Computed values

- CoPd5Se12 (space group C2/m): r2SCAN+rVV10 hull distance 21 meV atom⁻¹, E_coh per atom 3.62 eV/atom, D(EF) 0.17 per eV per atom, unenhanced Sommerfeld coefficient γ 7.0 mJ/(mol K²), density 6.93 g/cm^3
- Sr2Pt4GaSb3 (space group P-4m2): r2SCAN hull distance 28 meV atom⁻¹, E_coh per atom 4.56 eV/atom, D(EF) 0.49 per eV per atom, unenhanced Sommerfeld coefficient γ 11.5 mJ/(mol K²), density 10.32 g/cm^3, energy of formation including the spin-orbit interaction -0.850 eV/atom
- TlBa2OsO6 (space group C2/m): r2SCAN hull distance 55 meV atom⁻¹, E_coh per atom 5.04 eV/atom, D(EF) 0.19 per eV per atom, unenhanced Sommerfeld coefficient γ 4.4 mJ/(mol K²), density 7.58 g/cm^3, energy of formation including the spin-orbit interaction -1.896 eV/atom
- CaAgGa2Al (space group I-4m2): r2SCAN hull distance 0.0 meV atom⁻¹, E_coh per atom 3.24 eV/atom, D(EF) 0.35 per eV per atom, unenhanced Sommerfeld coefficient γ 4.15 mJ/(mol K²), density 5.25 g/cm^3
- Ti5Sn4 (space group P63/mcm): r2SCAN hull distance 18 meV atom⁻¹, E_coh per atom 4.43 eV/atom, D(EF) 0.47 per eV per atom, unenhanced Sommerfeld coefficient γ 10.08 mJ/(mol K²), density 6.92 g/cm^3, energy of formation including the spin-orbit interaction -0.379 eV/atom
- Zr2GaGe (space group P21/m): r2SCAN hull distance 0.0 meV atom⁻¹, E_coh per atom 5.38 eV/atom, D(EF) 0.38 per eV per atom, unenhanced Sommerfeld coefficient γ 3.64 mJ/(mol K²), density 7.12 g/cm^3
- Sc4BBr3Cl2 (space group C2/m): r2SCAN hull distance 0.0 meV atom⁻¹, E_coh per atom 4.59 eV/atom, D(EF) 0.42 per eV per atom, unenhanced Sommerfeld coefficient γ 10.0 mJ/(mol K²), density 3.67 g/cm^3
- SrYGe3 (space group Cmcm): r2SCAN hull distance 49 meV atom⁻¹, E_coh per atom 4.20 eV/atom, D(EF) 0.43 per eV per atom, unenhanced Sommerfeld coefficient γ 5.10 mJ/(mol K²), density 5.33 g/cm^3